With r2SCAN, we obtain for BaCa₂(CO₃)₂F₂ (Cmcm) a heat of formation of -2.9 eV atom⁻¹. Calculations on Ti₂IrAu (P4/mmm) with r2SCAN (remark: metallic, and in good metals electrons carry most of the heat) yield a K/G of 2.77, a compressional wave velocity of 4.66 km s⁻¹, a speed of sound (transverse waves) of 2.30 km s⁻¹, an average sound velocity of 2.58 km s⁻¹, a ΘD of 306 K and a κL,min of 0.81 W m-1 K-1. With r2SCAN, we obtain for HfZrTiNb (P4mm) an elastic constant C11 of 171 GPa, an elastic constant C12 of 77.0 GPa, an elastic constant C13 of 92.5 GPa, an elastic constant C33 of 141 GPa, an elastic constant C44 of 39.0 GPa and an elastic constant C66 of 41.3 GPa. With HSE06, we obtain for FrAuCu2S2 (C2/m) a calculated energy band gap of 2.4 eV. With r2SCAN, we obtain for indium monosulfide (I4/mmm) an effective mass of holes in the a–b plane of 0.23 m0 and a m*h,∥c of 0.59 m0. Calculations on ZnBeSi2N4 (Pc) (temperature: 300, grain: 50) with r2SCAN yield a largest eigenvalue of κ_lat (r2SCAN, phonon BTE, T = 300 K) of 41.46 W m-1 K-1, a mean κ_lat at 300 K with no phonon–isotope scattering (r2SCAN phonon BTE) of 38.52 W m-1 K-1, a r2SCAN BTE 4ph share of heat-carrying phonon scattering at T = 300 K of 2.0 %, a phonon mean free path at 50% cumulative lattice thermal conductivity at 300 K (BTE, r2SCAN) of 277.9 nm, a r2SCAN-BTE κl ∥ a at 300 K of 33.45 W m-1 K-1 and a κph(300 K) parallel to b from the Peierls–Boltzmann equation at the r²SCAN level of 36.40 W m-1 K-1. Calculations on SnCuP (P6̄2m) with PET-OMAD-S (machine-learned potential) yield a frequency of the lowest Γ-point optical mode (negative values denote imaginary frequencies) of -58.02 cm⁻¹. With r2SCAN+U, we obtain for PbMgNiF6 (P-31c) a number of electrons in occupied 6s states per Pb atom of 1.9, a Pb 6s-band center vs. VBM (occupied states) of -4.45 eV, a number of electrons in occupied 6p states per Pb atom of 0.6, a Pb 6p-band center vs. VBM (occupied states) of -3.76 eV, a number of electrons in occupied 3d states per Ni atom of 8.1 and a Ni 3d-band center vs. VBM (occupied states) of -1.83 eV.